Simulation summary

[r2SCAN+rVV10] monoclinic As₂Se₂S in C2/m, #12: m_h* (∥ b) = 0.27 m_e, m_h at 11° to [001] = 0.81 m_e, hole effective mass at 11 degrees from the direction perpendicular to the bc plane = 2.4 m_e
[r2SCAN] Ba2RuIrO6 in R-3m: valence-band hole effective mass within the ab plane = 9.6 m_e, m*_h,∥c = 0.57 m_e
[r2SCAN] monoclinic Mg₂ScNbN₄ in P2/m, #10: m_h* (∥ b) = 0.42 m_e, m_h at 4° to [001] = 0.53 m_e, hole effective mass at 4 degrees from the direction perpendicular to the bc plane = 1.9 m_e
[r2SCAN+U] trigonal DyFeTeO₆ in P-31c, #163: valence-band hole effective mass within the ab plane = 7.0 m_e, m*_h,∥c = 15 m_e
[r2SCAN+rVV10] CsPrZnTe3 in Cmcm: hole effective mass along a = 0.19 m_e, m_h* (∥ b) = 2.0 m_e, m*_h,∥c = 2.3 m_e
[r2SCAN+rVV10] RbKS in Pnma: m_h* (∥ b) = 1.6 m_e, hole effective mass along a = 5.9 m_e, m*_h,∥c = 9.4 m_e
[r2SCAN] LiGdP4O12 in C2/c: hole effective mass at 2 degrees from the direction perpendicular to the bc plane = 18 m_e, m_h at 2° to [001] = 22 m_e, m_h* (∥ b) = 33 m_e
[r2SCAN+rVV10] triclinic C₁₆H₁₃BrFN₃O₂S in P-1, #2: effective mass of holes at an angle of 27° to [1−11] = 10 m_e, effective mass of holes at an angle of 20° to [011] = 21 m_e, effective mass of holes at an angle of 21° to [11−1] = 25 m_e
[r2SCAN+rVV10] orthorhombic K₂PtTe₂ in Immm, #71: hole effective mass along a = 0.98 m_e, m_h* (∥ b) = 1.2 m_e, m*_h,∥c = 3.8 m_e
[r2SCAN+rVV10] C9H9NO2 in P-1: hole effective mass at 20° from the b axis = 14 m_e, m_h at 16° to [001] = 17 m_e, hole effective mass at 18 degrees from the direction perpendicular to the bc plane = 34 m_e
[r2SCAN+rVV10] SrMgSn2Cl8 in P2/m: effective mass of holes at an angle of 19° to [101] = 0.58 m_e, effective mass of holes at an angle of 21° to [10−1] = 2.5 m_e, m_h* (∥ b) = 3.6 m_e
[r2SCAN+rVV10] orthorhombic BaLaCuSe₃ in Cmcm, #63: hole effective mass along a = 0.78 m_e, m_h* (∥ b) = 1.4 m_e, m*_h,∥c = 1.8 m_e
[r2SCAN] hexagonal Gd₂OSeF₂ in P6₃/m, #176: valence-band hole effective mass within the ab plane = 20 m_e, m*_h,∥c = 0.76 m_e
[r2SCAN+rVV10] tetragonal RbTlI₂ in P4/mmm, #123: valence-band hole effective mass within the ab plane = 0.99 m_e, m*_h,∥c = 0.91 m_e
[r2SCAN] orthorhombic LaCe₂CuN₄ in Cmcm, #63: m*_h,∥c = 1.6 m_e, hole effective mass along a = 2.1 m_e, m_h* (∥ b) = 8.8 m_e
[r2SCAN] tetragonal ZCTC (CdZn(SCN)₄) in I-4, #82: valence-band hole effective mass within the ab plane = 13 m_e, m*_h,∥c = 6.8 m_e
[r2SCAN] triclinic Yb₃AgO₆ in P-1, #2: hole effective mass m_h* at 10° from the b* axis = 3.5 m_e, hole effective mass at 2 degrees from the crystallographic a direction = 4.4 m_e, effective mass of holes at 10° to the ab-plane normal = 34 m_e
[r2SCAN+rVV10] monoclinic CsYP₂Se₇ in C2, #5: effective mass of holes at an angle of 5° to [101] = 1.5 m_e, effective mass of holes at an angle of 23° to [10−1] = 2.2 m_e, m_h* (∥ b) = 2.2 m_e
[r2SCAN] rhombohedral Na₂CaHgF₆ in R3, #146: valence-band hole effective mass within the ab plane = 16 m_e, m*_h,∥c = 8.6 m_e
[r2SCAN] tetragonal germanium oxide (GeO₂) in I4/m, #87: valence-band hole effective mass within the ab plane = 30 m_e, m*_h,∥c = 7.2 m_e
[r2SCAN] rhombohedral Ba₃SrBiO₆ in R-3, #148: valence-band hole effective mass within the ab plane = 5.1 m_e, m*_h,∥c = 5.6 m_e
[r2SCAN] SrTeO4 in Pbcn: hole effective mass along a = 1.8 m_e, m*_h,∥c = 4.5 m_e, m_h* (∥ b) = 21 m_e
[r2SCAN] trigonal PbPtCrO₆ in P-31c, #163: valence-band hole effective mass within the ab plane = 4.0 m_e, m*_h,∥c = 7.2 m_e
[r2SCAN+U] monoclinic BiMgFeO₅ in P2₁/c, #14: m_h* (∥ b) = 6.5 m_e, m_h at 8° to [001] = 6.5 m_e, hole effective mass at 8 degrees from the direction perpendicular to the bc plane = 33 m_e
[r2SCAN+U+rVV10] K2FeCl4 in P21: m_h* (∥ b) = 11 m_e, hole effective mass along a = 16 m_e
[r2SCAN+rVV10] monoclinic C₁₃H₁₅Cl₂NO in P2₁, #4: m_h* (∥ b) = 1.3 m_e
[r2SCAN+rVV10] trigonal InGaThCl₆ in P-31c, #163: valence-band hole effective mass within the ab plane = 1.2 m_e, m*_h,∥c = 5.8 m_e
[r2SCAN] monoclinic Mg₃WO₆ in P2₁/c, #14: effective mass of holes at 8° to the ab-plane normal = 2.8 m_e, hole effective mass at 8 degrees from the crystallographic a direction = 4.5 m_e, m_h* (∥ b) = 4.5 m_e
[r2SCAN+U+rVV10] tetragonal Tl₂ZnMnBr₆ in I4, #79: valence-band hole effective mass within the ab plane = 2.1 m_e, m*_h,∥c = 3.0 m_e
[r2SCAN+U] Mg2Mn3O8 in R-3m: valence-band hole effective mass within the ab plane = 2.2 m_e, m*_h,∥c = 7.5 m_e
[r2SCAN+U] hexagonal KCoCl₃ in P6₃/mmc, #194: valence-band hole effective mass within the ab plane = 3.2 m_e, m*_h,∥c = 2.8 m_e
[r2SCAN+rVV10] monoclinic C₄H₁₈B₂P₂ in P2₁/c, #14: m_h* (∥ b) = 2.6 m_e, effective mass of holes at an angle of 13° to [10−1] = 7.8 m_e, effective mass of holes at an angle of 24° to [101] = 20 m_e